Computed values

Compound & Space group & System & Functional & Remark & Average high-frequency dielectric constant & Long-wavelength index of refraction (isotropic average) \\
\hline
K2 Pb1 S1 Te1 & P2_1/m & - & PBEsol & - & 5.655 & 2.378 \\
Cd1 S1 Se2 Zn2 & Cm & ε_[100] = +3%, uniaxial & PBEsol & doubtful & 7.263 & 2.695 \\
Ba1 K2 Mo2 O8 & R-3m & uniaxially strained by +2% along [1-100], zero transverse strain & r2SCAN+D3(BJ)-ATM & - & 2.902 & 1.704 \\
Se4 Sn1 Zn2 & I-4 & pressurized to 1.5 GPa & PBEsol & doubtful & 9.199 & 3.033 \\